NbRu2Au (space group P4/mmm); r2SCAN; bulk modulus K 264 GPa
Bi6Zn2Te4Se2S5 (space group P-3m1); r²SCAN+rVV10; bulk modulus K 35 GPa
KNbF6 (potassium hexafluoroniobate) (space group No. 132); r2SCAN; bulk modulus K 22 GPa
Er3Ga4Ni2 (space group No. 12); r2SCAN; bulk modulus K 98 GPa
La2O2S3Sn (space group No. 62); r2SCAN; bulk modulus K 69 GPa
Pd4Sc3Y (space group No. 123); PBEsol; bulk modulus K 116 GPa
La3Tl5 (space group Cmcm); r2SCAN; bulk modulus K 53 GPa
Al3CuTi (space group No. 156); HSE06; bulk modulus K 98 GPa
Cd3MnO4 (space group No. 65); r²SCAN+U; bulk modulus K 152 GPa
V2NiIr9 (space group P4/mmm); r2SCAN; bulk modulus K 335 GPa
KBePO4 (potassium beryllium phosphate) (space group No. 33); r2SCAN; bulk modulus K 62 GPa
AlPSe4SiZn2 (space group No. 21); r2SCAN; bulk modulus K 56 GPa
AsLaTi (space group No. 129); HSEsol; bulk modulus K 80 GPa
Au2NiAl (space group P4mm); r2SCAN; bulk modulus K 160 GPa
NbPdSi (space group No. 62); LDA; bulk modulus K 226 GPa
Al3TaTi2 (space group No. 47); HSE12s; bulk modulus K 137 GPa